ordered Hf₁.₅Zr₁.₅N in R32, #155 by DFT-PBEsol => unit cell volume (hexagonal axes, 24 atoms) 414.5 Å³, volume per atom 17.27 Å³
Ti₂Ir₂BiSb in P-4m2, #115 by DFT (LDA) => unit cell volume 115.8 Å³, number of atoms in the cell 6, volume per atom 19.29 Å³
YbHg₂ in P6/mmm, #191 by DFT-r2SCAN => unit cell volume 72.67 Å³, number of formula units Z 1
DyNi₂P₂ in I4/mmm, #139 by DFT-PBEsol => unit cell volume (Z = 2) 135.8 Å³
Y2HfRh2 in P4/mbm by DFT-r2SCAN => unit cell volume (Z = 2) 215.7 Å³
W₄Nb₃ReSn₄ in Amm2, #38 by DFT-PBEsol => unit cell volume 457.3 Å³, number of formula units Z 2
BaCrO₄ in I4₁/amd, #141 by DFT-HSE06 => unit cell volume 424.8 Å³, number of atoms in the cell 24
Ti3Zn in Pm-3n by MS-PBEl => unit cell volume 128.5 Å³, number of formula units Z 2
LiTmNiSn in F-43m, #216 by DFT-r2SCAN => unit cell volume 267.7 Å³, number of atoms in the cell 16
Tl2HgSiSe4 in I-42m by DFT-r2SCAN => unit cell volume (Z = 2) 443.4 Å³
Li₂CoMn(PO₄)₂ in P2₁/m, #11 by r2SCAN+U => unit cell volume 292.6 Å³, number of formula units Z 2, volume per atom 10.45 Å³
Ba₂IrZn₆ in P-3m1, #164 by PET-OMat-S (machine-learned potential) (remark: doubtful: it relaxed to a cell whose proportions differ from the given one's by over 8%) => unit cell volume 219.3 Å³, number of formula units Z 1, volume per atom 24.36 Å³
ZnIn₂GeAs₄ in I-42m, #121 by DFT (LDA) => unit cell volume (Z = 2) 390.4 Å³
RbSn2AsBr2 in P-6m2 by rev-vdW-DF2 => unit cell volume (Z = 1) 199.9 Å³
Ga₃B₂As₄Sb in R3m, #160 by PET-OMat-S+D3(BJ) (machine-learned potential) => unit cell volume (hexagonal axes, Z = 3) 600.0 Å³, volume per atom 20.00 Å³
Ti₃S₅ in C2/c, #15 by DFT-r2SCAN => unit cell volume 582.2 Å³, number of formula units Z 4